Computed values

| Compound | Symmetry | System | Method | Remark | Result |
|---|---|---|---|---|---|
| CHN5O3 | Cc, No. 9 | - | r²SCAN+rVV10 | - | isochoric heat capacity (50 K) 28 J/(mol K); isochoric heat capacity (100 K) 55 J/(mol K); isochoric heat capacity (200 K) 89 J/(mol K); isochoric heat capacity (298 K) 118 J/(mol K); isochoric heat capacity (600 K) 180 J/(mol K); isochoric heat capacity (1000 K) 216 J/(mol K) |
| HfMoB4 | P6/mmm | - | PET-OMAD-S (machine-learned potential) | - | lowest optical phonon at the zone centre (negative if imaginary) 140.1 cm⁻¹; mean linear thermal expansion coefficient at 300 K 7.651 10⁻⁶/K; thermal expansion coefficient across the c axis at 300 K -1.037 10⁻⁶/K; thermal expansion coefficient along the c axis at 300 K 25.03 10⁻⁶/K; mean Grüneisen parameter at 300 K 1.918; heat capacity at constant pressure at 300 K 102.48 J/(mol K) |
| intermetallic Cu4Zn8In | I4/mmm, No. 139 | - | r2SCAN | - | energy above hull 66 meV/atom; cohesive energy 2.33 eV/atom; states at Fermi level 0.28 per eV per atom; unenhanced Sommerfeld coefficient 8.6 mJ/(mol K²); density 8.06 g/cm³ |
| a-Hf0.77Si0.23O1.24N0.507 | - | - | r²SCAN+rVV10 | a learned potential made the glass | vibrational entropy at 300 K 2.29 k_B per atom; zero-point energy 76.5 meV/atom |
| intermetallic Ca2Au3Ga4Al | P-4m2, No. 115 | - | r2SCAN | - | energy above hull 21 meV/atom; cohesive energy 3.53 eV/atom; states at Fermi level 0.39 per eV per atom; unenhanced Sommerfeld coefficient 9.2 mJ/(mol K²); density 8.16 g/cm³; formation energy with spin-orbit coupling -0.606 eV/atom |
| titanium iron aluminum silicide Ti8Fe16AlSi7 | Fm-3m, No. 225 | double counting: fixed, bands: pbesol, kelvin: 600 | PBEsol+DMFT at 600 K with a fixed double counting | - | magnetic ions' share of the states at the poorer edge of the gap by DMFT, taken as 0 if there is no gap or a wide band sets it 0.00 %; electronic heat capacity coefficient by DMFT 35 mJ/(mol K²) |
| Ti2Cr4Ge3C3 | C2/c | - | r2SCAN | - | energy above hull 4 meV/atom; cohesive energy 5.16 eV/atom; states at Fermi level 0.57 per eV per atom; unenhanced Sommerfeld coefficient 16.2 mJ/(mol K²); density 6.42 g/cm³ |
| intermetallic Ti2CrFe | Fm-3m, No. 225 | - | PBEsol+DMFT | - | electronic heat capacity coefficient γ 27.348 mJ/(mol K²) |
| amorphous C49H40B11 at 1.410 g/cm³ | - | - | r²SCAN+rVV10 | a learned potential made the glass | vibrational entropy at 300 K 0.865 k_B per atom; zero-point energy 209 meV/atom |
| intermetallic BaMn2Sn2 | I4/mmm, No. 139 | - | a learned potential, harmonic, at constant volume, without any electrons' part, on a structure that the potential relaxed and DFT didn't | - | harmonic heat capacity at 298 K by a learned potential 121.0 J/(mol K) |
| La6Au5Ge | Immm | - | r2SCAN | - | energy above hull 75 meV/atom; cohesive energy 4.56 eV/atom; states at Fermi level 0.73 per eV per atom; unenhanced Sommerfeld coefficient 20.8 mJ/(mol K²); density 9.76 g/cm³; formation energy with spin-orbit coupling -0.853 eV/atom |
| Ca3CuAu6Ge4 | Imm2 | - | r2SCAN | - | energy above hull 22 meV/atom; cohesive energy 3.81 eV/atom; states at Fermi level 0.32 per eV per atom; unenhanced Sommerfeld coefficient 10.5 mJ/(mol K²); density 10.08 g/cm³; formation energy with spin-orbit coupling -0.521 eV/atom |
| intermetallic Eu3Pd2Sn2 | Pbcm, No. 57 | - | r2SCAN | - | energy above hull 0.0 meV/atom; cohesive energy 3.89 eV/atom; states at Fermi level 0.76 per eV per atom; unenhanced Sommerfeld coefficient 12.60 mJ/(mol K²); density 8.20 g/cm³; formation energy with spin-orbit coupling -0.854 eV/atom |
| Zr4Al3 | P6/mmm | - | r2SCAN | - | vibrational entropy (50 K) 10.5 J/(mol K); vibrational entropy (100 K) 52.5 J/(mol K); vibrational entropy (200 K) 137.2 J/(mol K); vibrational entropy (298 K) 198.1 J/(mol K); vibrational entropy (600 K) 315.0 J/(mol K); vibrational entropy (1000 K) 403.2 J/(mol K) |
| YRu4P2 | P42/mnm | - | r2SCAN | - | energy above hull 79 meV/atom; cohesive energy 5.92 eV/atom; states at Fermi level 0.76 per eV per atom; unenhanced Sommerfeld coefficient 12.53 mJ/(mol K²); density 8.85 g/cm³ |
| titanium tantalum gallium carbide Ti2TaGaC2 | P63/mmc, No. 194 | - | r2SCAN | - | energy above hull 0.0 meV/atom; cohesive energy 6.78 eV/atom; states at Fermi level 0.35 per eV per atom; unenhanced Sommerfeld coefficient 4.98 mJ/(mol K²); density 8.03 g/cm³; formation energy with spin-orbit coupling -0.877 eV/atom |
| intermetallic MnSn | P213, No. 198 | using the MnGe cell parameters | PBEsol+DMFT | - | electronic heat capacity coefficient γ 20.54 mJ/(mol K²) |
| intermetallic SrAuSn3 | Cmmm, No. 65 | - | r2SCAN | - | energy above hull 49 meV/atom; cohesive energy 3.44 eV/atom; states at Fermi level 0.30 per eV per atom; unenhanced Sommerfeld coefficient 3.60 mJ/(mol K²); density 7.55 g/cm³; formation energy with spin-orbit coupling -0.446 eV/atom |
| SrPd5Ag7 | Imm2 | - | r2SCAN | - | energy above hull 23 meV/atom; cohesive energy 3.45 eV/atom; states at Fermi level 0.32 per eV per atom; unenhanced Sommerfeld coefficient 10.0 mJ/(mol K²); density 9.71 g/cm³ |
| AuCd-type MoPt | - | - | PBEsol+DMFT | - | electronic heat capacity coefficient γ 4.242 mJ/(mol K²) |
| intermetallic Ti6PtIn | Pm-3, No. 200 | - | r2SCAN | - | energy above hull 31 meV/atom; cohesive energy 4.94 eV/atom; states at Fermi level 1.05 per eV per atom; unenhanced Sommerfeld coefficient 19.76 mJ/(mol K²); density 7.35 g/cm³; formation energy with spin-orbit coupling -0.420 eV/atom |
| intermetallic V2CoIr9 | P4/mmm, No. 123 | - | r2SCAN | - | energy above hull 23 meV/atom; cohesive energy 6.86 eV/atom; states at Fermi level 0.62 per eV per atom; unenhanced Sommerfeld coefficient 17.4 mJ/(mol K²); density 19.03 g/cm³; formation energy with spin-orbit coupling -0.344 eV/atom |
| BaAg2SnF8 | P2/m | - | r2SCAN | - | isochoric heat capacity (50 K) 90 J/(mol K); isochoric heat capacity (100 K) 164 J/(mol K); isochoric heat capacity (200 K) 236 J/(mol K); isochoric heat capacity (298 K) 265 J/(mol K); isochoric heat capacity (600 K) 289 J/(mol K); isochoric heat capacity (1000 K) 295 J/(mol K) |
| manganese gallium carbide Mn6Ga2C | P4/mmm, No. 123 | - | r2SCAN | - | energy above hull 1 meV/atom; cohesive energy 3.79 eV/atom; states at Fermi level 0.50 per eV per atom; unenhanced Sommerfeld coefficient 10.62 mJ/(mol K²); density 6.69 g/cm³ |
| cubic AlF6K2Li | Fm-3m, No. 225 | - | r2SCAN | - | isochoric heat capacity (50 K) 32 J/(mol K); isochoric heat capacity (100 K) 98 J/(mol K); isochoric heat capacity (200 K) 176 J/(mol K); isochoric heat capacity (298 K) 209 J/(mol K); isochoric heat capacity (600 K) 238 J/(mol K); isochoric heat capacity (1000 K) 245 J/(mol K) |
| cobalt nickel boride Co5Ni3B4 | Amm2, No. 38 | - | PBEsol+DMFT | - | electronic heat capacity coefficient γ 50.74 mJ/(mol K²) |
| ScCr6Ge6 | Amm2 | - | r2SCAN | - | density at 300 K 6.53 g/cm³; static bulk modulus 85 GPa; bulk modulus at 0 K 83 GPa; bulk modulus at 300 K 79 GPa; heat capacity at constant pressure at 300 K 313 J/(mol K); specific heat at 300 K 0.396 J/(g K) |
| ruthenium hafnium carbide Ru2Hf2C3 | C2/m, No. 12 | +2.25% axial strain in the [001] direction | PBEsol+DMFT | - | electronic heat capacity coefficient γ 10.017 mJ/(mol K²) |
| copper gold fluoride CuAuF5 | C2/c, No. 15 | - | r²SCAN+rVV10 | - | vibrational entropy (50 K) 25.2 J/(mol K); vibrational entropy (100 K) 63.7 J/(mol K); vibrational entropy (200 K) 132.3 J/(mol K); vibrational entropy (298 K) 185.5 J/(mol K); vibrational entropy (600 K) 295.4 J/(mol K); vibrational entropy (1000 K) 382.2 J/(mol K) |
| N12P6SeZn4 | I-43m, No. 217 | - | r2SCAN | - | vibrational entropy (50 K) 14 J/(mol K); vibrational entropy (100 K) 69 J/(mol K); vibrational entropy (200 K) 198 J/(mol K); vibrational entropy (298 K) 315 J/(mol K); vibrational entropy (600 K) 610 J/(mol K); vibrational entropy (1000 K) 872 J/(mol K) |
| calcium gold germanide Ca2AuGe | P4/mmm, No. 123 | - | r2SCAN | - | energy above hull 78 meV/atom; cohesive energy 3.59 eV/atom; states at Fermi level 0.37 per eV per atom; unenhanced Sommerfeld coefficient 3.52 mJ/(mol K²); density 6.17 g/cm³; formation energy with spin-orbit coupling -0.721 eV/atom |
| intermetallic Sc6RuAl3 | P21/m, No. 11 | - | r2SCAN | - | energy above hull 33 meV/atom; cohesive energy 4.57 eV/atom; states at Fermi level 0.57 per eV per atom; unenhanced Sommerfeld coefficient 13.4 mJ/(mol K²); density 3.79 g/cm³ |